DFT results

Sn3MoF9 (Cc) by r2SCAN+U → unit cell volume 1033 Å³, number of atoms in the cell 52
SrAuIn (P-62m) by r²SCAN → volume of the conventional unit cell (Z = 3) 237.2 Å³, volume per atom 26.36 Å³
Fe7Ge4 (Cmcm) by r²SCAN → unit cell volume 566.7 Å³, number of formula units Z 4
AlPa2GeTe2 (P-4m2) by r²SCAN → cell volume (6 atoms) 154.4 Å³, volume per atom 25.73 Å³
2H-silicon carbide by GGA-PBEsol → volume of the conventional unit cell (Z = 2) 41.36 Å³
Ir7Sn (Fm-3m) by GGA-PBEsol → unit cell volume (32 atoms) 467.7 Å³
Be2SSe (P-4m2) by vdW-DF3-opt2 → volume of the conventional unit cell 62.73 Å³, number of formula units Z 1, volume per atom 15.68 Å³
TaMoC (P4/nmm) by r²SCAN → volume of the conventional unit cell 77.10 Å³, number of atoms in the cell 6
Pb7SnS8 (Fm-3m) by r²SCAN → conventional cell volume (Z = 4) 1690 Å³
B4P2AsSb (P3m1) by PET-OMat-S (machine-learned potential) → volume of the unit cell (Z = 1) 111.3 Å³
CaPdGaGe2 (I4mm) by r²SCAN → conventional cell volume 197.5 Å³, number of formula units Z 2, volume per atom 19.75 Å³
ZrTiGe2 (Cmmm) by GGA-PBE → volume of the conventional unit cell 142.4 Å³, number of atoms in the cell 8
TiSn2TaO6 (Fm-3m) by r²SCAN → cell volume (40 atoms) 507.5 Å³, volume per atom 12.69 Å³
PbAlBHfSe6 (R3) by LAK → conventional cell volume (hexagonal axes) 809.5 Å³, number of formula units Z 3
CoMn3(PO4)4 (Pm) by r2SCAN+U → volume of the conventional unit cell 272.6 Å³, number of atoms in the cell 24
RbTl2CrF6 (Fm-3m) by PBE+U → unit cell volume (40 atoms) 778.8 Å³